First-principles data

Task: estimate the r2SCAN result for α-PbO2-type germanium oxide.
Answer: binding energy of a hydrogen-like donor 23.6 meV, orbital radius of a hydrogen-like donor 23.4 Å and static permittivity that screens a point charge 13.0

Q: What does r²SCAN+rVV10 give for Sr4Bi2O in I4mm?
A: The binding energy of a hydrogen-like donor is 9.3 meV, the orbital radius of a hydrogen-like donor is 35.2 Å and the static permittivity that screens a point charge is 20.9.